| compound | space group | theory | hole mass within layers [m_e] | hole density of states mass [m_e] | effective density of valence states at 300 K [per cm³] | distance to the next valence band of its spin [eV] | distance to the valence top of the other spin [eV] |
|---|---|---|---|---|---|---|---|
| monoclinic Au3F8 | P2_1/c | r²SCAN+rVV10 | 17 | 12 | 1e+21 | 0.00 | 0.22 |